At the optB86b-vdW level, CrRuFeGa in F-43m shows a total magnetic moment per atom of 0.3 Bohr magnetons per atom.
At the r2SCAN+rVV10 level, a film of Al3Sc(111) on Al-ended Ta2AlC(0001) (211 MAX type) shows a work of separation W_sep of 2.64 J m⁻², an interfacial work of adhesion (bounded above by 2γ of the metal) of 2.64 J m⁻², a wetting angle of 40.5 degrees and an interfacial distance of 2.42 Å.